Q: What does SevenNet-0 (machine-learned potential) give for Pb2BiNbO6 (C2/m)?
A: The volume of the conventional unit cell (Z = 2) is 312.0 Å³ and the volume per atom is 15.60 Å³.

Task: estimate the HISS result for KSeO4 (P-1).
Answer: unit cell volume 214.6 Å³, number of atoms in the cell 12 and volume per atom 17.89 Å³

Q: What does PET-MAD-S 1.6 (machine-learned potential) give for Ga3VO7 (R3m)?
A: The conventional cell volume (hexagonal axes, 33 atoms) is 391.8 Å³.

Q: What does GGA-PBEsol give for GeTi3O8 (Pmmm, orthorhombic)?
A: The unit cell volume is 121.8 Å³ and the number of formula units Z is 1.

Task: estimate the r2SCAN+rVV10 result for Na3TbCl6 (sodium terbium chloride) (P2_1/c, monoclinic).
Answer: unit cell volume 488.2 Å³, number of formula units Z 2 and volume per atom 24.41 Å³

Task: estimate the LDA result for KZn2Cd2As3 (potassium zinc cadmium arsenide) (R-3m, rhombohedral).
Answer: cell volume (hexagonal axes, Z = 3) 543.6 Å³ and volume per atom 22.65 Å³

Task: estimate the r²SCAN result for NbSmKRbO5 (P4/nmm, tetragonal).
Answer: cell volume V (18 atoms) 300.8 Å³ and volume per atom 16.71 Å³

Q: What does r²SCAN give for LuInSe2 (lutetium indium selenide) (R-3m, rhombohedral)?
A: The unit cell volume (hexagonal axes, 12 atoms) is 330.8 Å³ and the volume per atom is 27.56 Å³.

Task: estimate the r²SCAN result for Sr3Ir3Si2 (strontium iridium silicide) (Pnma, orthorhombic).
Answer: cell volume V (32 atoms) 700.8 Å³

Task: estimate the r2SCAN+rVV10 result for MnScAlSe4 (manganese scandium aluminum selenide) (P3m1, trigonal).
Answer: unit-cell volume 338.8 Å³ and number of atoms in the cell 14

Task: estimate the LDA result for CaZn2As2 (calcium zinc arsenide) (P4/nmm, tetragonal).
Answer: cell volume V 191.4 Å³ and number of atoms in the cell 10

Task: estimate the r²SCAN result for Tl2SnS3 (thallium tin sulfide) (Cmc2_1, orthorhombic).
Answer: cell volume 693.6 Å³ and number of formula units Z 4